DFT results

* Zr3NiIrCuAl3 [No. 174]: r2SCAN N(EF) including spin-orbit coupling 0.29 per eV per atom, cohesive energy per atom with spin-orbit coupling (SOC) 5.45 eV atom⁻¹